Formula & Space group & System & Theory & Average surface stress (fxx + fyy)/2 (positive in tension) [N/m] \\
\hline
type-I clathrate Ba₄Si₂₃ (110) surface & - & terminated by half a plane of BaSi, with Si beneath & r2SCAN & 1.7 \\
Cr-Al compound Cr₅Al₈ & R3m & (112̄0) slab, Al-terminated, with Cr₂Al₃ beneath & r2SCAN & 1.0 \\
La₃Si₃Cl₂ (001) surface & C2/m & Si-terminated, with Cl beneath & r2SCAN+rVV10 & 1.5 \\
Y11Sn10 & I4/mmm & (110) surface, ending in half a plane of Sn over 2 Sn and YSn2 & r2SCAN & 1.4 \\
La2TeF4 & R-3m & (0001) surface, ending in F over F and La & r2SCAN & 2.2 \\
ScZrAu2Ga2 & P-6m2 & (0001) surface, ending in half a plane of Sc over Au & r2SCAN & -0.8 \\
Sc-Fe-Sn compound ScFe₆Sn₆ & P6/mmm & (0001) slab, terminated by half a plane of Sn, with Sn beneath & r2SCAN & 3.0 \\
scandium iridium silicide (ScIr₃Si₇) & R3̄c & (101̄1) slab, terminated by half a plane of IrSi, with Si, Si, IrSi and Sc beneath & r2SCAN & 1.4 \\
Zr-Ti-Ga compound ZrTi₂Ga₄ & I4/mmm & (100) slab, terminated by 2 Ga, with ZrTi₂ beneath & r2SCAN & 3.1 \\
distorted infinite-layer CaFeO₂ (101) surface & - & O-terminated, with Fe beneath & r2SCAN+U & -0.8 \\
Sr₄Ga(CN₂)N₃ (100) surface & P2₁/c & N-terminated, with C beneath & r2SCAN & -0.4 \\
PtBi2 & Pbca & (001) surface, ending in Bi over Pt & r2SCAN+rVV10 & -0.1 \\
Sr3Tl5 & Cmcm & (110) surface, ending in half a plane of Tl over Tl & r2SCAN & 0.4 \\
Ca-Ir-In compound Ca₂Ir₂In & Immm & (101) slab, terminated by half a plane of In, with Ca beneath & r2SCAN & 2.1 \\
fluorite-type PtSn₂ (110) surface & - & terminated by half a plane of PtSn₂, with PtSn₂ beneath & r2SCAN & 1.6 \\
barium chromium nitride (Ba₃CrN₃) & P6₃/m & (101̄1) slab, Ba-terminated, with Ba and N beneath & r2SCAN & 0.0 \\
iron aluminum silicide (Fe₈Al₂Si) & C2/m & (010) slab, Fe₈Al₂Si-terminated, with Fe₈Al₂Si beneath & r2SCAN & 1.8 \\
Sn2Te5 & C2/m & (001) surface, ending in half a plane of Te over Te and Sn & r2SCAN+rVV10 & 0.2 \\
barium titanium arsenide (Ba₂TiAs₃) & Cmcm & (201) slab, Ba-terminated, with As beneath & r2SCAN+rVV10 & 0.7 \\
Tm2Mn3Si5 & P4/mnc & (101) surface, ending in Tm2Si2 over 2 Si & r2SCAN & 0.8 \\
Ba-Cu-Ga compound BaCu₂Ga & R3̄m & (101̄4) slab, Cu-terminated, with BaGa beneath & r2SCAN & 0.5 \\
Ti3Ge & I-4 & (100) surface, ending in Ti over Ge and Ti & r2SCAN & 1.8 \\
europium gold silicide (EuAu₂Si₂) & I4/mmm & (101) slab, terminated by half a plane of Eu, with Au beneath & r2SCAN & 1.2 \\
Nb-Co-Ir-Zn compound NbCoIrZn & F4̄3m & (100) slab, terminated by half a plane of CoIr, with NbZn beneath & r2SCAN & 2.8 \\